Simulation summary

When PbGeO4 [P-42_1m] is calculated with GGA-PBEsol, the conventional cell volume (12 atoms) is 139.7 Å³. We ran r²SCAN on Mo4N3 [C2/m] and found that its conventional cell volume is 151.9 Å³, its number of formula units Z is 2 and its volume per atom is 10.85 Å³. We ran r2SCAN+rVV10 on Hg2PtSe2 [Pbam] and found that its conventional cell volume is 224.8 Å³, its number of atoms in the cell is 10 and its volume per atom is 22.48 Å³. When Hf3Pd4Bi4 [I-42m] is calculated with r²SCAN, the conventional cell volume is 528.7 Å³ and the number of formula units Z is 2. When CaZn7O12 [Im-3] is calculated with PET-OMat-S (machine-learned potential), the conventional cell volume is 440.1 Å³ and the number of atoms in the cell is 40. We ran r²SCAN on hafnium oxide [P3_121] and found that its conventional cell volume (Z = 3) is 218.8 Å³. We ran LDA on CaIn4Bi2 [C2/m] and found that its conventional cell volume is 370.8 Å³ and its number of formula units Z is 2. When Sr2PtGa10 [I4/mmm] is calculated with r²SCAN, the conventional cell volume is 519.5 Å³, the number of formula units Z is 2 and the volume per atom is 19.98 Å³. We ran r2SCAN+D3(BJ)-ATM on MgCdHg2Te4 [Pm] and found that its conventional cell volume is 276.2 Å³ and its number of formula units Z is 1. We ran r²SCAN on Zr5Mo [C2/m] and found that its conventional cell volume (Z = 2) is 262.0 Å³. When ZnFe3S4 [P-43m] is calculated with LDA (remark: not the ground state; doubtful), the conventional cell volume is 114.3 Å³, the number of formula units Z is 1 and the volume per atom is 14.29 Å³. We ran GGA-PBEsol on Y6AlGaSe4 [C2/m] and found that its conventional cell volume is 572.1 Å³ and its number of formula units Z is 2.